Within r2SCAN, Sr9Sn3O2 (P-3m1) is found to have a bulk modulus of 38 GPa.

BaSc2F8 (C2) was studied in r2SCAN, where its bulk modulus equals 48 GPa.

Sr3AgHBrF3 (Pmmn) was studied in r2SCAN, where its bulk modulus equals 43 GPa.

Within r2SCAN, Sr2Ir4Ge3As (P-4m2) is found to have a bulk modulus of 138 GPa.

LaYMgIn (F-43m) was studied in r2SCAN, where its bulk modulus equals 49 GPa.

Within r2SCAN, Mn5B2P (I4/mcm) is found to have a bulk modulus of 184 GPa.

Within PET-OMat-S (machine-learned potential), LaIrGe (P4/nmm) is found to have a bulk modulus of 65 GPa.

Zr3Pt3In2Al (Amm2) was studied in r2SCAN, where its bulk modulus equals 151 GPa.

Within r2SCAN+U+rVV10, Cs5FeO4 (P2_1/c) is found to have a bulk modulus of 28 GPa.

Within r2SCAN, MnCo3Al4 (P4/mmm) is found to have a bulk modulus of 141 GPa.

Al2SeSBrCl (Pm) ((1,1) superlattice) was studied in PET-OMAD-S+D3(BJ) (machine-learned potential), where its bulk modulus equals 28 GPa.

Within r2SCAN, Pd2AgZn3 (P4/mmm) is found to have a bulk modulus of 135 GPa.